Computed values

We ran DFT (r2SCAN) on Sr3Rh7Ga2 (R-3m) and found that its nearest-neighbour bond length d(Rh–Ga) is 2.51 Å, its nearest-neighbour spacing d(Rh–Rh) is 2.68 Å, its nearest-neighbour bond length d(Sr–Rh) is 3.15 Å and its nearest-neighbour bond length d(Sr–Ga) is 3.20 Å. When YIn₃Te₆ (P2₁/m) is calculated with r²SCAN+rVV10, the nearest-neighbour bond length d(In–Te) is 2.88 Å and the nearest-neighbour bond length d(Y–Te) is 3.11 Å. When SrRu₂Ge₂ (Fddd) is calculated with DFT (r2SCAN), the nearest-neighbour bond length d(Ru–Ge) is 2.38 Å and the nearest-neighbour bond length d(Sr–Ge) is 3.33 Å. When LiPrPtSn (F-43m) is calculated with DFT (r2SCAN), the nearest-neighbour bond length d(Li–Pr) is 2.98 Å, the nearest-neighbour bond length d(Li–Sn) is 2.98 Å and the nearest-neighbour bond length d(Pr–Pt) is 2.98 Å. We ran r²SCAN+rVV10 on BaH₂I (Amm2) and found that its nearest-neighbour spacing d(H–H) is 0.75 Å, its nearest-neighbour bond length d(Ba–H) is 2.67 Å and its nearest-neighbour bond length d(H–I) is 3.22 Å. When CoBi₃ (P2₁/c) is calculated with r²SCAN+rVV10, the nearest-neighbour spacing d(Co–Co) is 2.59 Å and the nearest-neighbour bond length d(Co–Bi) is 2.66 Å. We ran DFT (r2SCAN) on Ti2NbGa3 (Cmmm) and found that its nearest-neighbour spacing d(Ga–Ga) is 2.76 Å, its nearest-neighbour bond length d(Ti–Ga) is 2.79 Å, its nearest-neighbour bond length d(Nb–Ga) is 2.81 Å and its nearest-neighbour bond length d(Ti–Nb) is 2.81 Å. When TaNb2W3 (P4/mmm) is calculated with DFT (r2SCAN), the nearest-neighbour bond length d(Nb–W) is 2.79 Å and the nearest-neighbour bond length d(Ta–W) is 2.80 Å. When Sr₂MgPuO₆ (P2₁/c) is calculated with r²SCAN+U, the nearest-neighbour bond length d(Pu–O) is 2.06 Å, the nearest-neighbour bond length d(Mg–O) is 2.10 Å and the nearest-neighbour bond length d(Sr–O) is 2.52 Å. When CaSb₂O(PO₄)₂ (Pnma) is calculated with DFT (r2SCAN), the nearest-neighbour bond length d(P–O) is 1.52 Å, the nearest-neighbour bond length d(Sb–O) is 2.03 Å and the nearest-neighbour bond length d(Ca–O) is 2.28 Å. We ran DFT (r2SCAN) on TmV₆Sn₆ (P6/mmm) and found that its nearest-neighbour spacing d(V–V) is 2.73 Å, its nearest-neighbour bond length d(V–Sn) is 2.78 Å and its nearest-neighbour bond length d(Tm–Sn) is 3.02 Å. We ran DFT (r2SCAN) on HfCuAuIn (F-43m) and found that its nearest-neighbour bond length d(Au–In) is 2.84 Å, its nearest-neighbour bond length d(Cu–In) is 2.84 Å and its nearest-neighbour bond length d(Hf–Cu) is 2.84 Å. When Mg5Au6Zn (Immm) is calculated with DFT (r2SCAN), the nearest-neighbour bond length d(Au–Zn) is 2.74 Å and the nearest-neighbour bond length d(Mg–Au) is 2.78 Å. When SrMgRh (Pnma) is calculated with DFT (r2SCAN), the nearest-neighbour bond length d(Mg–Rh) is 2.71 Å and the nearest-neighbour bond length d(Sr–Rh) is 3.12 Å. We ran r²SCAN+rVV10 on Tl₂PaBr₄F₂ (C2/m) and found that its nearest-neighbour bond length d(Pa–F) is 2.09 Å, its nearest-neighbour bond length d(Pa–Br) is 2.85 Å and its nearest-neighbour bond length d(Tl–F) is 2.96 Å. When NaLiUBr₆ (P-31c) is calculated with r²SCAN+U, the nearest-neighbour bond length d(Li–Br) is 2.77 Å, the nearest-neighbour bond length d(U–Br) is 2.79 Å and the nearest-neighbour bond length d(Na–Br) is 3.00 Å. When Hf₄RhIr₂ (R-3m) is calculated with DFT (r2SCAN), the nearest-neighbour bond length d(Hf–Ir) is 2.74 Å and the nearest-neighbour bond length d(Hf–Rh) is 2.82 Å. When Sr₂B₅O₉(OH)·H₂O (P1) is calculated with DFT (r2SCAN), the nearest-neighbour bond length d(H–O) is 0.96 Å, the nearest-neighbour bond length d(B–O) is 1.36 Å and the nearest-neighbour bond length d(Sr–O) is 2.50 Å. We ran DFT (r2SCAN) on LiLa₄PdO₈ (Cmmm) and found that its nearest-neighbour bond length d(Pd–O) is 1.99 Å, its nearest-neighbour bond length d(Li–O) is 2.05 Å and its nearest-neighbour bond length d(La–O) is 2.38 Å. We ran DFT (r2SCAN) on NbVNiIr (Pmmm) and found that its nearest-neighbour bond length d(Nb–Ni) is 2.68 Å and its nearest-neighbour bond length d(V–Ir) is 2.68 Å. We ran DFT (r2SCAN) on Sr₂Ti₂O₅ (Imma) and found that its nearest-neighbour bond length d(Ti–O) is 1.90 Å and its nearest-neighbour bond length d(Sr–O) is 2.60 Å. When Sr₄P₂IBr (R-3m) is calculated with r²SCAN+rVV10, the nearest-neighbour bond length d(Sr–P) is 3.00 Å, the nearest-neighbour bond length d(Sr–Br) is 3.34 Å and the nearest-neighbour bond length d(Sr–I) is 3.51 Å. When Sc3Hf2Al3 (Immm) is calculated with DFT (r2SCAN), the nearest-neighbour bond length d(Hf–Al) is 2.88 Å and the nearest-neighbour bond length d(Sc–Al) is 2.91 Å. When PuOCl₂ (Immm) is calculated with r²SCAN+rVV10, the nearest-neighbour bond length d(Pu–O) is 2.05 Å and the nearest-neighbour bond length d(Pu–Cl) is 2.72 Å. We ran r²SCAN+U on nickel(II) metavanadate (C2/m) and found that its nearest-neighbour bond length d(V–O) is 1.66 Å and its nearest-neighbour bond length d(Ni–O) is 1.97 Å. We ran r²SCAN+U+rVV10 on KGe₂VCl₈ (P-1) and found that its nearest-neighbour bond length d(Ge–Cl) is 2.24 Å, its nearest-neighbour bond length d(V–Cl) is 2.35 Å and its nearest-neighbour bond length d(K–Cl) is 3.20 Å. When K₃Tl₂GaBr₆ (C2/m) is calculated with r²SCAN+rVV10, the nearest-neighbour bond length d(Ga–Br) is 3.19 Å, the nearest-neighbour bond length d(K–Br) is 3.22 Å and the nearest-neighbour bond length d(Tl–Br) is 3.28 Å. When K₃TlLa₂O₆ (C2/m) is calculated with DFT (r2SCAN), the nearest-neighbour bond length d(Tl–O) is 2.37 Å, the nearest-neighbour bond length d(La–O) is 2.45 Å and the nearest-neighbour bond length d(K–O) is 2.76 Å. We ran DFT (r2SCAN) on CaAu₂SnGe (P4/nmm) and found that its nearest-neighbour bond length d(Au–Ge) is 2.46 Å, its nearest-neighbour bond length d(Au–Sn) is 2.83 Å and its nearest-neighbour bond length d(Ca–Ge) is 3.33 Å. When K₃PmY₂S₆ (C2/m) is calculated with r²SCAN+rVV10, the nearest-neighbour bond length d(Y–S) is 2.76 Å, the nearest-neighbour bond length d(Pm–S) is 2.82 Å and the nearest-neighbour bond length d(K–S) is 3.14 Å. When GaGeO₃ (P-31m) is calculated with DFT (r2SCAN), the nearest-neighbour bond length d(Ge–O) is 1.79 Å and the nearest-neighbour bond length d(Ga–O) is 1.97 Å. When LuSCl (Pmmn) is calculated with r²SCAN+rVV10, the nearest-neighbour bond length d(Lu–Cl) is 2.60 Å and the nearest-neighbour bond length d(Lu–S) is 2.65 Å.